Hf3 Ni6 P5 (Pmmn) by r²SCAN -> states at the Fermi level per eV per atom of its element (Hf 5d) 0.51, states at the Fermi level per eV per atom of its element (Ni 3d) 0.42, states at the Fermi level per eV per atom of its element (P 3p) 0.20
Al1 Au6 Ga2 (C2/m) by r²SCAN -> states at the Fermi level per eV per atom of its element (Au 5d) 0.095, states at the Fermi level per eV per atom of its element (Ga 4s) 0.14, states at the Fermi level per eV per atom of its element (Ga 4p) 0.34, states at the Fermi level per eV per atom of its element (Al 3p) 0.35
Cu9 La1 Si4 (I4/mcm) by r²SCAN -> states at the Fermi level per eV per atom of its element (La 5d) 0.47, states at the Fermi level per eV per atom of its element (La 4f) 0.059, states at the Fermi level per eV per atom of its element (Cu 3d) 0.072, states at the Fermi level per eV per atom of its element (Si 3p) 0.25
Ga2 Mg1 Ru2 (P4/mbm) by r²SCAN -> states at the Fermi level per eV per atom of its element (Ru 4d) 0.30, states at the Fermi level per eV per atom of its element (Ga 4s) 0.005, states at the Fermi level per eV per atom of its element (Ga 4p) 0.094
Pd14InGa (P4/mmm) by r²SCAN -> states at the Fermi level per eV per atom of its element (Pd 4d) 1.07, states at the Fermi level per eV per atom of its element (In 5s) 0.055, states at the Fermi level per eV per atom of its element (In 5p) 0.18, states at the Fermi level per eV per atom of its element (Ga 4s) 0.063, states at the Fermi level per eV per atom of its element (Ga 4p) 0.20
Al1 Ni4 Ti3 (P4/mmm) by r²SCAN -> states at the Fermi level per eV per atom of its element (Ti 3d) 1.39, states at the Fermi level per eV per atom of its element (Ni 3d) 0.68, states at the Fermi level per eV per atom of its element (Al 3p) 0.33
Al1 Au6 Ba2 In1 (C2/m) by r²SCAN -> states at the Fermi level per eV per atom of its element (Ba 5d) 0.46, states at the Fermi level per eV per atom of its element (Au 5d) 0.061, states at the Fermi level per eV per atom of its element (In 5s) 0.055, states at the Fermi level per eV per atom of its element (In 5p) 0.61, states at the Fermi level per eV per atom of its element (Al 3p) 0.53
Ag1 Al4 Au3 Ba2 (P-4m2) by r²SCAN -> states at the Fermi level per eV per atom of its element (Ba 5d) 0.76, states at the Fermi level per eV per atom of its element (Ag 4d) 0.073, states at the Fermi level per eV per atom of its element (Au 5d) 0.091, states at the Fermi level per eV per atom of its element (Al 3p) 0.79
Hf4RhPd (Cmmm) by r²SCAN -> states at the Fermi level per eV per atom of its element (Hf 5d) 0.60, states at the Fermi level per eV per atom of its element (Rh 4d) 0.34, states at the Fermi level per eV per atom of its element (Pd 4d) 0.21
Cs3Au2Br7 (I4/mmm) by r2SCAN+rVV10 -> states at the Fermi level per eV per atom of its element (Au 5d) 0.26, states at the Fermi level per eV per atom of its element (Br 4p) 0.13
B1 Fe1 Mn1 (P-1) by r²SCAN -> states at the Fermi level per eV per atom of its element (Mn 3d) 0.48, states at the Fermi level per eV per atom of its element (Fe 3d) 0.49, states at the Fermi level per eV per atom of its element (B 2p) 0.12
Mo2 V1 (C2/m) by r²SCAN -> states at the Fermi level per eV per atom of its element (V 3d) 0.63, states at the Fermi level per eV per atom of its element (Mo 4d) 0.34
Ga1 Mg1 Ni1 Rh1 (F-43m) by r²SCAN -> states at the Fermi level per eV per atom of its element (Ni 3d) 0.70, states at the Fermi level per eV per atom of its element (Rh 4d) 0.54, states at the Fermi level per eV per atom of its element (Ga 4s) 0.029, states at the Fermi level per eV per atom of its element (Ga 4p) 0.39
Cu3 La3 Mg1 (Cmcm) by r²SCAN -> states at the Fermi level per eV per atom of its element (La 5d) 1.21, states at the Fermi level per eV per atom of its element (La 4f) 0.12, states at the Fermi level per eV per atom of its element (Cu 3d) 0.092
Ag1 Pd5 (Cmmm) by r²SCAN -> states at the Fermi level per eV per atom of its element (Pd 4d) 1.31, states at the Fermi level per eV per atom of its element (Ag 4d) 0.13
La2RhIr3P4 (P-4m2) by r²SCAN -> states at the Fermi level per eV per atom of its element (La 5d) 0.51, states at the Fermi level per eV per atom of its element (La 4f) 0.098, states at the Fermi level per eV per atom of its element (Rh 4d) 0.87, states at the Fermi level per eV per atom of its element (Ir 5d) 0.44, states at the Fermi level per eV per atom of its element (P 3p) 0.27
Ca2 Cu7 Zn1 (P-4m2) by r²SCAN -> states at the Fermi level per eV per atom of its element (Ca 3d) 0.40, states at the Fermi level per eV per atom of its element (Cu 3d) 0.086, states at the Fermi level per eV per atom of its element (Zn 3d) 0.008
Au1 Ga2 Mg1 Sr1 (Imm2) by r²SCAN -> states at the Fermi level per eV per atom of its element (Sr 4d) 0.53, states at the Fermi level per eV per atom of its element (Au 5d) 0.074, states at the Fermi level per eV per atom of its element (Ga 4s) 0.038, states at the Fermi level per eV per atom of its element (Ga 4p) 0.47
As1 La5 Ni2 (I4/mcm) by r²SCAN -> states at the Fermi level per eV per atom of its element (La 5d) 1.08, states at the Fermi level per eV per atom of its element (La 4f) 0.11, states at the Fermi level per eV per atom of its element (Ni 3d) 0.47, states at the Fermi level per eV per atom of its element (As 4s) 0.031, states at the Fermi level per eV per atom of its element (As 4p) 0.16
Ag1 In3 Mg6 (P21/m) by r²SCAN -> states at the Fermi level per eV per atom of its element (Ag 4d) 0.037, states at the Fermi level per eV per atom of its element (In 5s) 0.098, states at the Fermi level per eV per atom of its element (In 5p) 0.42
H3 Ni1 Yb1 (Pm-3m) by r²SCAN -> states at the Fermi level per eV per atom of its element (Yb 5d) 0.28, states at the Fermi level per eV per atom of its element (Yb 4f) 1.28, states at the Fermi level per eV per atom of its element (Ni 3d) 0.43, states at the Fermi level per eV per atom of its element (H 1s) 0.043
Ag1 Ba3 Ga1 (C2/m) by r²SCAN -> states at the Fermi level per eV per atom of its element (Ba 5d) 0.93, states at the Fermi level per eV per atom of its element (Ag 4d) 0.017, states at the Fermi level per eV per atom of its element (Ga 4s) 0.039, states at the Fermi level per eV per atom of its element (Ga 4p) 0.41
Ba1 Cu2 (I41/amd) by r²SCAN -> states at the Fermi level per eV per atom of its element (Ba 5d) 0.70, states at the Fermi level per eV per atom of its element (Cu 3d) 0.060
Al5 W2 (P4/mbm) by r²SCAN -> states at the Fermi level per eV per atom of its element (W 5d) 0.81, states at the Fermi level per eV per atom of its element (Al 3p) 0.19
Ni(O2)Cl (P-1) by r2SCAN+U+rVV10 -> states at the Fermi level per eV per atom of its element (Ni 3d) 0.13, states at the Fermi level per eV per atom of its element (Cl 3p) 0.085, states at the Fermi level per eV per atom of its element (O 2p) 0.59
Ca2 Rh1 Zn2 (Immm) by r²SCAN -> states at the Fermi level per eV per atom of its element (Ca 3d) 0.40, states at the Fermi level per eV per atom of its element (Rh 4d) 0.32, states at the Fermi level per eV per atom of its element (Zn 3d) 0.009
Mg2RuPt9 (P4/mmm) by r²SCAN -> states at the Fermi level per eV per atom of its element (Ru 4d) 1.03, states at the Fermi level per eV per atom of its element (Pt 5d) 0.75
Ni2 Y4 Zn5 (P2/m) by r²SCAN -> states at the Fermi level per eV per atom of its element (Y 4d) 1.02, states at the Fermi level per eV per atom of its element (Ni 3d) 0.39, states at the Fermi level per eV per atom of its element (Zn 3d) 0.010
Cu1 Nb2 Sn1 (P4/mmm) by r²SCAN -> states at the Fermi level per eV per atom of its element (Nb 4d) 0.60, states at the Fermi level per eV per atom of its element (Cu 3d) 0.13, states at the Fermi level per eV per atom of its element (Sn 5s) 0.038, states at the Fermi level per eV per atom of its element (Sn 5p) 0.16
Co2 Cu1 Sc5 (I4/mcm) by r²SCAN -> states at the Fermi level per eV per atom of its element (Sc 3d) 0.87, states at the Fermi level per eV per atom of its element (Co 3d) 0.44, states at the Fermi level per eV per atom of its element (Cu 3d) 0.079
Y3Cu4As4O2 (I4/mmm) by r²SCAN -> states at the Fermi level per eV per atom of its element (Y 4d) 0.11, states at the Fermi level per eV per atom of its element (Cu 3d) 0.15, states at the Fermi level per eV per atom of its element (As 4s) 0.015, states at the Fermi level per eV per atom of its element (As 4p) 0.44, states at the Fermi level per eV per atom of its element (O 2p) 0.026
As3 Y1 Zr2 (Immm) by r²SCAN -> states at the Fermi level per eV per atom of its element (Y 4d) 0.29, states at the Fermi level per eV per atom of its element (Zr 4d) 0.75, states at the Fermi level per eV per atom of its element (As 4s) 0.006, states at the Fermi level per eV per atom of its element (As 4p) 0.11